We ran DFT-HSE06 on a Mn atom occupying a Te lattice site in monoclinic Ag6 O20 Te4 W3 (C2/c) (remark: further charges may be stable) and found that its charge-state transition level (+1/+2) referenced to the VBM is 0.10 eV, its charge-state transition level (+1/+2) under the CBM is 3.79 eV, its charge-state transition level (0/+1) referenced to the VBM is 0.11 eV, its charge-state transition level (0/+1) under the CBM is 3.78 eV, its charge-state transition level (-1/0) referenced to the VBM is 1.28 eV and its charge-state transition level (-1/0) under the CBM is 2.61 eV.
When a Cr atom occupying a Bi lattice site in orthorhombic Bi2 O7 Sr2 (Imma) (at (0, 0, 0.5) on the 4b Wyckoff position) is calculated with r²SCAN with HSE06 band edges (remark: further charges may be stable), the charge-state transition level (0/+1) referenced to the VBM is 1.32 eV and the charge-state transition level (0/+1) under the CBM is 0.35 eV.
When antisite Ti on the Sm sublattice in tetragonal O5 S2 Sm2 Ti2 (I4/mmm) is calculated with r²SCAN with HSE06 band edges (remark: further charges may be stable; 4f levels left out), the charge-state transition level (0/+1) referenced to the VBM is 1.56 eV.
We ran DFT-r2SCAN on a Sn atom occupying a Zr site in amorphous zirconium-oxygen (33.3 at.% Zr and 66.7 at.% O) (avg. over sites) (remark: the same calculation in HSE06 failed its lab check; a learned potential made the glass) and found that its charge-state transition level (0/+1) referenced to the VBM is 0.19 eV, its charge-state transition level (-1/0) referenced to the VBM is 3.56 eV, its charge-state transition level (-2/-1) referenced to the VBM is 2.45 eV and its charge-state transition level (-2/0) referenced to the VBM is 3.00 eV.
When Te vacancy in Y2O2Te (I4/mmm) is calculated with r²SCAN with HSE06 band edges (remark: further charges may be stable; Its formation energy is below zero at every Fermi level, so either the crystal takes up this defect in bulk, or a competing phase that would limit it isn't listed), the charge-state transition level (+1/+2) referenced to the VBM is 1.46 eV, the charge-state transition level (+1/+2) under the CBM is 0.19 eV, the charge-state transition level (0/+1) referenced to the VBM is 1.60 eV and the charge-state transition level (0/+1) under the CBM is 0.05 eV.
We ran r²SCAN with HSE06 band edges on H in an interstitial position in rhombohedral Ba6 Nb4 O18 Sn1 (R-3m) and found that its charge-state transition level (0/+1) referenced to the VBM is 3.98 eV and its charge-state transition level (0/+1) under the CBM is 0.78 eV.
When antisite Na on the Lu sublattice in orthorhombic Lu1 Mo1 Na2 O8 P1 (Ibca) is calculated with DFT-HSE06 (remark: further charges may be stable), the charge-state transition level (-2/-1) referenced to the VBM is 1.28 eV and the charge-state transition level (-2/-1) under the CBM is 4.43 eV.
When a S vacancy in trigonal Ag2 Ba1 S2 (P-3m1) is calculated with r²SCAN with HSE06 band edges (remark: further charges may be stable), the charge-state transition level (0/+2) referenced to the VBM is 0.99 eV and the charge-state transition level (0/+2) under the CBM is 0.98 eV.
When F on O's site in Li8TaNb7O24 (R3) (site 9b at 0.02 0.67 0.22) is calculated with DFT-HSE06 (remark: further charges may be stable), the charge-state transition level (0/+1) referenced to the VBM is 4.28 eV and the charge-state transition level (0/+1) under the CBM is 0.85 eV.
We ran r²SCAN with HSE06 band edges on Zn on Sc's site in Sc2S3 (P-1) (site 2i at 0.33 0.33 0) (remark: further charges may be stable) and found that its charge-state transition level (-1/+1) referenced to the VBM is 0.24 eV and its charge-state transition level (-1/+1) under the CBM is 1.99 eV.
When an Al atom occupying a Zn lattice site in Sr-hardystonite (Sr2ZnSi2O7) is calculated with r²SCAN with HSE06 band edges, the charge-state transition level (-1/+1) referenced to the VBM is 5.59 eV and the charge-state transition level (-1/+1) under the CBM is 0.22 eV.
We ran r²SCAN+rVV10 with HSE06 band edges on a N atom occupying a Te lattice site in monoclinic Rb2 Sc1 Te4 Y1 (P2/m) (2m site at (0.24, 0, 0.7)) and found that its charge-state transition level (-1/0) referenced to the VBM is 0.04 eV and its charge-state transition level (-1/0) under the CBM is 1.72 eV.